| formula | space group | theory | calculated excess of the optical onset over the energy gap [eV] | energy at which direct absorption first reaches 10 per micrometre [eV] | coefficient of direct absorption for 589 nm light [per μm] | maximum theoretical PV efficiency for a 0.5-micrometer-thick absorber (direct absorption only) [%] |
|---|---|---|---|---|---|---|
| ZnMnSnO4 | P4122, #91 | r2SCAN+U shifted to the HSE06 gap | 0.10 | 4.99 | 0.00 | 7.9 |